First-principles data

Task: estimate the DFT-r2SCAN result for niobium nitride (Nb<sub>8</sub>N) (space group #136) (remark: metallic, and in good metals electrons carry most of the heat).
Answer: bulk/shear modulus ratio 3.55, v<sub>l</sub> 5.66 km/s, transverse elastic wave velocity v<sub>t</sub> 2.56 km/s, Debye sound velocity v<sub>D</sub> 2.89 km/s, characteristic Debye temperature Θ 336 K and minimum phonon thermal conductivity 0.92 W/mK

Task: estimate the vdW-DF-cx result for W2SeS2Te (space group Cm) (+0.5% uniaxial strain along [001]).
Answer: computed energy band gap 0.5 eV

Task: estimate the rev-vdW-DF2 result for a 2D slab of zirconium titanium selenide (ZrTiSe<sub>4</sub>) (space group #12) (thickness of 2 layers).
Answer: cleavage energy 0.4 J m-2

Task: estimate the DFT-r2SCAN result for Mg<sub>2</sub>Zr<sub>2</sub>Pd<sub>3</sub> intermetallic (space group #160).
Answer: ρλ figure of merit along the worst transport axis 34.6 ×10⁻¹⁶ Ω m²

Q: What does DFT-PBEsol give for cobalt boride (Co<sub>3</sub>B) (space group #121)?
A: The ρ<sub>calc</sub> is 8.736 g/cm³, the mean distance to the closest neighbouring atom is 2.074 Å, the cell length a is 8.266 Å, the c-axis lattice parameter is 4.176 Å and the average Co-site bond length (first coordination sphere) is 2.427 Å.
Experimentally, Co3B (orthorhombic, Pnma) has a density of 8.13 g/cm³ (theoretical density).

Q: What does DFT-r2SCAN give for indium gallium oxide (InGa<sub>7</sub>O<sub>12</sub>) (space group #2) (for T = 300 K)?
A: The wavenumber below which vibrational modes carry 50% of the heat current is 62 cm^-1 and the wavenumber below which vibrational modes carry 90% of the heat current is 170 cm^-1.

Task: estimate the DFT-r2SCAN result for La<sub>5</sub>In<sub>2</sub>Bi intermetallic (space group #140).
Answer: net spin moment 0.0 μ_B/atom

Q: What does DFT-r2SCAN give for scandium tin germanide (Sc<sub>5</sub>SnGe<sub>2</sub>) (space group #140)?
A: The net magnetization is 0.064 T and the Fermi-level spin polarization is 65 %.